Calculated properties

We ran r2SCAN meta-GGA on K2CuVTe4 (Fddd, No. 70) and found that its unit cell volume is 2164 Å³ and its number of formula units Z is 8.

When CaMnInBr5 (C2/c, No. 15) is calculated with r2SCAN+U+rVV10, the unit cell volume (32 atoms) is 1075 Å³ and the volume per atom is 33.59 Å³.